InSiS₃ (space group C2/m)
functional: r2SCAN+rVV10
theoretical smallest direct band-gap energy E_g,dir: 2.05 eV

BaPbLa₂Ga₂O₈ (space group P2/m)
functional: hybrid DFT (HSE06)
theoretical smallest direct band-gap energy E_g,dir: 3.74 eV
bandgap calculated with spin–orbit coupling (SOC): 3.34 eV

CoTi(PO4)2 (space group P-1)
functional: hybrid DFT (HSE06)
theoretical smallest direct band-gap energy E_g,dir: 3.51 eV

chalcopyrite CdGeP₂ (space group I4̄2d)
functional: hybrid DFT (HSE06)
theoretical smallest direct band-gap energy E_g,dir: 1.67 eV
bandgap calculated with spin–orbit coupling (SOC): 1.67 eV
experiment: band gap = 1.8 eV (0 K), band gap = 1.8 eV (chalcopyrite, 298 K)

LiBi₂RuO₆ (space group P2₁/c)
functional: DFT (r2SCAN)
theoretical smallest direct band-gap energy E_g,dir: 0.74 eV
bandgap calculated with spin–orbit coupling (SOC): 0.48 eV

Na₂PtSe₂ (space group Cmc2₁)
functional: HSE06+D3
theoretical smallest direct band-gap energy E_g,dir: 2.47 eV
bandgap calculated with spin–orbit coupling (SOC): 1.84 eV
calculated density: 6.38 g/cm3
formation energy with respect to competing phases: -47 meV atom⁻¹

Tl₃PaGe₂Te₆ (space group C2/m)
functional: hybrid DFT (HSE06)
theoretical smallest direct band-gap energy E_g,dir: 1.41 eV
bandgap calculated with spin–orbit coupling (SOC): 1.02 eV
theoretical smallest direct gap including spin–orbit coupling (SOC): 1.28 eV

Cs₃Ni₂Se₄ (space group P1̄)
functional: DFT (r2SCAN)
theoretical smallest direct band-gap energy E_g,dir: 0.15 eV

Li₂TlSb (space group Fm3̄m)
functional: hybrid DFT (HSE06)
theoretical smallest direct band-gap energy E_g,dir: 0.51 eV
bandgap calculated with spin–orbit coupling (SOC): 0.14 eV
theoretical smallest direct gap including spin–orbit coupling (SOC): 0.14 eV

LBO (LiB3O5) (space group Pna21), on the r2SCAN structure
functional: HISS
theoretical smallest direct band-gap energy E_g,dir: 9.36 eV
experiment: band gap = 7.78 eV (298 K, direct)

Fe₂InCl₈ (space group Cm)
functional: hybrid DFT (HSE06)
theoretical smallest direct band-gap energy E_g,dir: 1.36 eV

Li₂HgSiSe₄ (space group I4̄2m)
functional: hybrid DFT (HSE06)
theoretical smallest direct band-gap energy E_g,dir: 2.31 eV
calculated density: 4.83 g/cm3
formation energy with respect to competing phases: -7 meV atom⁻¹

double perovskite Sr2AlTaO6 (space group Fm-3m)
functional: hybrid DFT (HSE06)
theoretical smallest direct band-gap energy E_g,dir: 5.23 eV
bandgap calculated with spin–orbit coupling (SOC): 5.13 eV

C₁₀H₁₆BrCuN₄Se₂ (space group C2/c)
functional: hybrid DFT (HSE06)
theoretical smallest direct band-gap energy E_g,dir: 4.21 eV
bandgap calculated with spin–orbit coupling (SOC): 4.19 eV

Sr₃ZrGe₂O₉ (space group P3̄m1)
functional: hybrid DFT (HSE06)
theoretical smallest direct band-gap energy E_g,dir: 4.61 eV
bandgap calculated with spin–orbit coupling (SOC): 4.39 eV

CuMnTeO₆ (space group Pna2₁)
functional: r2SCAN+U
theoretical smallest direct band-gap energy E_g,dir: 1.27 eV